Simulation summary

tetragonal Li3Sr5Ag (I4mm, No. 107)
functional: DFT-PBE
cell volume (Z = 2): 678.4 Å³
volume per atom: 37.69 Å³

tetragonal ZrSn2GeO8 (I-4, No. 82)
functional: DFT-PBE
cell volume: 270.8 Å³
number of atoms in the cell: 24

orthorhombic SnSeS (Imma, No. 74)
functional: DFT-PBE
cell volume: 631.2 Å³
number of formula units Z: 8

PbCaHf2O6 (P4/mmm)
functional: MACE-MPA-0 (machine-learned potential)
cell volume: 140.7 Å³
number of atoms in the cell: 10

tetragonal TaNbCo5Ni (P4/mmm, No. 123)
functional: HSE12s
cell volume: 91.83 Å³
number of formula units Z: 1
volume per atom: 11.48 Å³

CuCr2O4 (Fd-3m)
functional: DFT-PBE
cell volume (Z = 8): 586.0 Å³
volume per atom: 10.46 Å³

tetragonal CaYNi2 (P4/mmm, No. 123)
functional: SG4
cell volume (4 atoms): 76.58 Å³

monoclinic W3TeS5 (Pm, No. 6)
functional: r²SCAN+rVV10
cell volume: 354.8 Å³
number of formula units Z: 2

orthorhombic SnTiO4 (Pmn21, No. 31)
functional: rigid-ion Morse (force field)
cell volume (12 atoms): 134.5 Å³
volume per atom: 11.21 Å³

tetragonal La2TiRuO6 (P4/mmm, No. 123)
functional: SevenNet-l3i5 (machine-learned potential)
cell volume: 125.4 Å³
number of atoms in the cell: 10

monoclinic Sn3HfO8 (P2/m, No. 10)
functional: DFT-PBE
cell volume: 151.8 Å³
number of formula units Z: 1

trigonal CuGe2SSe2 (P3m1, No. 156)
functional: SOGGA11
cell volume (Z = 2): 218.2 Å³